Computed values

PBEsol+DMFT run on Y2RuIn3 (space group P6_3/mmc) finished: electronic heat capacity coefficient γ = 8.610 mJ/(mol K²)
r2SCAN run on Ba4LaTa3O12 (space group Im-3m) finished: energy above hull = 100 meV/atom, cohesive energy = 6.68 eV/atom, states at Fermi level = 0.28 per eV per atom, unenhanced Sommerfeld coefficient = 13.4 mJ/(mol K²), density = 7.84 g/cm³, formation energy with spin-orbit coupling = -3.179 eV/atom
r2SCAN+U+rVV10 run on Fe(CO3)2 (space group P-3) finished: energy above hull = 100 meV/atom, states at Fermi level = 0.19 per eV per atom, unenhanced Sommerfeld coefficient = 4.05 mJ/(mol K²), density = 3.17 g/cm³
r2SCAN run on ZrTi2Ni2Pd2As4 (space group Pm) finished: energy above hull = 16 meV/atom, cohesive energy = 4.81 eV/atom, states at Fermi level = 0.15 per eV per atom, unenhanced Sommerfeld coefficient = 4.0 mJ/(mol K²), density = 7.62 g/cm³
r2SCAN run on MnTiVS4 (space group Cm) finished: energy above hull = 50 meV/atom, cohesive energy = 4.80 eV/atom, states at Fermi level = 0.14 per eV per atom, unenhanced Sommerfeld coefficient = 2.31 mJ/(mol K²), density = 3.79 g/cm³
r2SCAN run on YWB3 (space group P2_1/m) finished: energy above hull = 0.0 meV/atom, cohesive energy = 6.74 eV/atom, states at Fermi level = 0.22 per eV per atom, unenhanced Sommerfeld coefficient = 2.55 mJ/(mol K²), density = 8.85 g/cm³, formation energy with spin-orbit coupling = -0.600 eV/atom
r2SCAN run on AgAu6Ga (space group P4/mmm) finished: energy above hull = 44 meV/atom, cohesive energy = 3.33 eV/atom, states at Fermi level = 0.32 per eV per atom, unenhanced Sommerfeld coefficient = 6.00 mJ/(mol K²), density = 16.33 g/cm³, formation energy with spin-orbit coupling = -0.048 eV/atom
PET-OMAD-S (machine-learned potential) run on SrCa2Sb2 (space group P-3m1) finished: lowest optical phonon at the zone centre (negative if imaginary) = 74.33 cm⁻¹, mean linear thermal expansion coefficient at 300 K = 16.41 10⁻⁶/K, mean Grüneisen parameter at 300 K = 1.238, heat capacity at constant pressure at 300 K = 123.05 J/(mol K), entropy at 298.15 K = 209.85 J/(mol K)
r2SCAN run on La5Ru2Pd (space group I4/mcm) finished: energy above hull = 44 meV/atom, cohesive energy = 4.95 eV/atom, states at Fermi level = 0.68 per eV per atom, unenhanced Sommerfeld coefficient = 12.88 mJ/(mol K²), density = 7.72 g/cm³
r2SCAN run on Ba3Ga2Al3 (space group Cmcm) finished: energy above hull = 46 meV/atom, cohesive energy = 3.20 eV/atom, states at Fermi level = 0.43 per eV per atom, unenhanced Sommerfeld coefficient = 8.08 mJ/(mol K²), density = 4.38 g/cm³
r2SCAN+rVV10 run on ZnNi2Te3 (space group P2_1/m) finished: energy above hull = 109 meV/atom, cohesive energy = 3.38 eV/atom, states at Fermi level = 0.62 per eV per atom, unenhanced Sommerfeld coefficient = 8.76 mJ/(mol K²), density = 7.24 g/cm³, formation energy with spin-orbit coupling = -0.205 eV/atom
r2SCAN run on Li4Pu3ZrSe8 (space group R-3m) finished: energy above hull = 28 meV/atom, cohesive energy = 4.31 eV/atom, states at Fermi level = 0.70 per eV per atom, unenhanced Sommerfeld coefficient = 26.6 mJ/(mol K²), density = 6.56 g/cm³, formation energy with spin-orbit coupling = -1.675 eV/atom
PBEsol+DMFT run on CrIr5 (space group Amm2), (110) surface, 4.6 Å film finished: electronic heat capacity coefficient γ = 18.774 mJ/(mol K²)
r2SCAN run on Y3CoC4 (space group Immm) finished: energy above hull = 113 meV/atom, cohesive energy = 6.26 eV/atom, states at Fermi level = 0.34 per eV per atom, unenhanced Sommerfeld coefficient = 6.48 mJ/(mol K²), density = 5.60 g/cm³
r2SCAN run on La2Ru2Sn2C (space group C2/m) finished: energy above hull = 0.0 meV/atom, cohesive energy = 5.55 eV/atom, states at Fermi level = 0.54 per eV per atom, unenhanced Sommerfeld coefficient = 8.82 mJ/(mol K²), density = 7.80 g/cm³, formation energy with spin-orbit coupling = -0.607 eV/atom
r2SCAN run on DyPd2Si (space group Pnma) finished: energy above hull = 0.0 meV/atom, states at Fermi level = 0.34 per eV per atom, unenhanced Sommerfeld coefficient = 3.20 mJ/(mol K²), density = 9.62 g/cm³
r2SCAN run on La6Ag5Ga (space group Immm) finished: energy above hull = 16 meV/atom, cohesive energy = 3.72 eV/atom, states at Fermi level = 0.90 per eV per atom, unenhanced Sommerfeld coefficient = 25.3 mJ/(mol K²), density = 7.22 g/cm³
PBEsol+DMFT run on Co2LiGe (space group P4/mmm) finished: electronic heat capacity coefficient γ = 5.696 mJ/(mol K²)
r2SCAN run on LaMgSn2 (space group I-42m) finished: vibrational entropy (50 K) = 26.4 J/(mol K), vibrational entropy (100 K) = 70.8 J/(mol K), vibrational entropy (200 K) = 131.6 J/(mol K), vibrational entropy (298 K) = 169.6 J/(mol K), vibrational entropy (600 K) = 238.4 J/(mol K), vibrational entropy (1000 K) = 288.8 J/(mol K)
PBEsol+DMFT run on SrRhBi (space group P21/m) finished: electronic heat capacity coefficient γ = 4.554 mJ/(mol K²)
r2SCAN run on CaZn13 (space group Fm-3c) finished: isochoric heat capacity (50 K) = 122 J/(mol K), isochoric heat capacity (100 K) = 248 J/(mol K), isochoric heat capacity (200 K) = 318 J/(mol K), isochoric heat capacity (298 K) = 335 J/(mol K), isochoric heat capacity (600 K) = 346 J/(mol K), isochoric heat capacity (1000 K) = 347 J/(mol K)
r2SCAN run on Ba2Zn3Si4 (space group C2/m) finished: energy above hull = 36 meV/atom, cohesive energy = 3.35 eV/atom, states at Fermi level = 0.11 per eV per atom, unenhanced Sommerfeld coefficient = 2.43 mJ/(mol K²), density = 5.00 g/cm³
r2SCAN run on Ti4Mn2In5 (space group P2/m) finished: cohesive energy = 3.58 eV/atom, states at Fermi level = 0.53 per eV per atom, unenhanced Sommerfeld coefficient = 13.6 mJ/(mol K²), density = 6.99 g/cm³
r2SCAN run on Ca2Zn17 (space group R-3m) finished: energy above hull = 14 meV/atom, cohesive energy = 1.74 eV/atom, states at Fermi level = 0.31 per eV per atom, unenhanced Sommerfeld coefficient = 14.1 mJ/(mol K²), density = 6.59 g/cm³